Simulation summary

SrNiN (Cmcm) / r2SCAN+rVV10 / density 4.89 g cm⁻³ / E_coh 4.50 eV atom⁻¹ / DOS at E_F 0.16 per eV per atom
LiCuNi2O4 (P-1) / r2SCAN meta-GGA / density 5.85 g cm⁻³ / E_coh 4.50 eV atom⁻¹ / DOS at E_F 0.184 per eV per atom
BiAsBr5Cl (P-1) / r2SCAN+D4 / density 4.41 g cm⁻³ / energy above the lowest-energy combination of other phases 29 meV/atom
Ca2Ti5O12 (P-1) / r2SCAN meta-GGA / density 4.05 g cm⁻³ / E_coh 6.56 eV atom⁻¹
MnSbF8 (Cc) / r2SCAN+U+rVV10 / density 3.27 g cm⁻³ / energy above the lowest-energy combination of other phases 34 meV/atom
NbSiCl8 (P-1) / r2SCAN+rVV10 / density 2.42 g cm⁻³ / energy above the lowest-energy combination of other phases 18 meV/atom / E_coh 3.75 eV atom⁻¹
orthorhombic La2TiO5 / r2SCAN meta-GGA / density 5.44 g cm⁻³ / energy above the lowest-energy combination of other phases -24 meV/atom / E_coh 7.02 eV atom⁻¹; vs experiment: density = 5500 kg/m³
Pd2CdAs (Cmcm) / r2SCAN meta-GGA / density 9.60 g cm⁻³ / E_coh 3.37 eV atom⁻¹ / DOS at E_F 0.45 per eV per atom
La2NiNpO6 (P2_1/c) / r2SCAN meta-GGA / density 7.88 g cm⁻³ / energy above the lowest-energy combination of other phases 135 meV/atom / E_coh 6.49 eV atom⁻¹
CaPb2S3 (P-3m1) / r2SCAN meta-GGA / density 5.95 g cm⁻³ / energy above the lowest-energy combination of other phases 18 meV/atom / E_coh 4.01 eV atom⁻¹
BaRuGe3 (I4mm) / r2SCAN meta-GGA / density 7.08 g cm⁻³ / energy above the lowest-energy combination of other phases 120 meV/atom / E_coh 4.39 eV atom⁻¹ / DOS at E_F 0.53 per eV per atom
Mn2PdPt (P4/mmm) / DFT (PBE) / density 11.69 g cm⁻³ / energy above the lowest-energy combination of other phases -8 meV/atom / E_coh 4.65 eV atom⁻¹ / DOS at E_F 0.14 per eV per atom
ZrAu2Zn (Fm-3m) / r2SCAN meta-GGA / density 12.86 g cm⁻³ / energy above the lowest-energy combination of other phases -2 meV/atom / E_coh 4.01 eV atom⁻¹ / DOS at E_F 0.38 per eV per atom
NaGaH3 (P-3) / r2SCAN meta-GGA / density 2.15 g cm⁻³ / E_coh 2.32 eV atom⁻¹
RaTaN2 (P4/nmm) / r2SCAN+rVV10 / density 10.20 g cm⁻³ / E_coh 6.03 eV atom⁻¹ / DOS at E_F 0.394 per eV per atom
NbTiMo2 (Fm-3m) / DFT (PBEsol) / density 8.755 g cm⁻³ / mean nearest-neighbour distance 2.736 Å / lattice parameter a 6.320 Å / average of the 8 shortest interatomic distances from the Ti site 2.736 Å
KPbVO4 (P21), no spin / r2SCAN meta-GGA / density 4.83 g cm⁻³ / E_coh 5.00 eV atom⁻¹
α-Hg2MoO4 / r2SCAN+U / density 8.10 g cm⁻³ / energy above the lowest-energy combination of other phases -27 meV/atom
Tc (Fm-3m) / DFT (PBEsol) / density 11.59 g cm⁻³ / mean nearest-neighbour distance 2.707 Å / lattice parameter a 3.828 Å / average of the 12 shortest interatomic distances from the Tc site 2.707 Å; vs experiment: Tc (P63/mmc): density = 11.46 g/cm³ (293 K, macroscopic)
BaSi2B2O8 (Pnma) / r2SCAN meta-GGA / density 3.75 g cm⁻³ / energy above the lowest-energy combination of other phases -14 meV/atom / E_coh 6.57 eV atom⁻¹
LuTiTaB6 (P6mm), no spin / r2SCAN meta-GGA / density 9.15 g cm⁻³ / E_coh 6.94 eV atom⁻¹ / DOS at E_F 0.13 per eV per atom
AgS4 (C2/c) / DFT (PBE) / density 2.54 g cm⁻³ / energy above the lowest-energy combination of other phases 55 meV/atom / E_coh 2.92 eV atom⁻¹
Sb(SeO3)F (P2_1/m) / r2SCAN+D4 / density 4.48 g cm⁻³ / energy above the lowest-energy combination of other phases 40 meV/atom
Ba3MgSi2O8 (P-3m1) / r2SCAN meta-GGA / density 5.18 g cm⁻³ / energy above the lowest-energy combination of other phases 5 meV/atom / E_coh 6.07 eV atom⁻¹
Y2PdAg (Fm-3m) / DFT (PBEsol) / density 7.46 g cm⁻³ / DOS at E_F 0.74 per eV per atom
CsKGeI6 (I-4) / r2SCAN+rVV10 / density 4.64 g cm⁻³ / energy above the lowest-energy combination of other phases 67 meV/atom / E_coh 2.47 eV atom⁻¹
NaTiMnH6 (F-43m) / DFT (PBE) / density 3.42 g cm⁻³ / energy above the lowest-energy combination of other phases 54 meV/atom / E_coh 2.82 eV atom⁻¹
YTe (P6_3/mmc) / r2SCAN meta-GGA / density 6.05 g cm⁻³ / energy above the lowest-energy combination of other phases 16 meV/atom / E_coh 4.73 eV atom⁻¹ / DOS at E_F 0.62 per eV per atom
Y4Ir (Pbcm) / r2SCAN meta-GGA / density 6.27 g cm⁻³ / energy above the lowest-energy combination of other phases 30 meV/atom / E_coh 5.17 eV atom⁻¹ / DOS at E_F 0.79 per eV per atom
LiOH·H2O (P2) / r2SCAN+D4 / density 1.74 g cm⁻³ / energy above the lowest-energy combination of other phases 109 meV/atom; vs experiment: LiOH(H2O) (monoclinic, C2/m): density = 1.51 g/cm³
Cs2VMnH6 (Fm-3m) / r2SCAN meta-GGA / density 4.29 g cm⁻³ / energy above the lowest-energy combination of other phases 151 meV/atom / E_coh 2.42 eV atom⁻¹
V3Zn5Al4 (I4/mmm) / r2SCAN meta-GGA / density 5.84 g cm⁻³ / energy above the lowest-energy combination of other phases 3 meV/atom / E_coh 3.18 eV atom⁻¹ / DOS at E_F 0.33 per eV per atom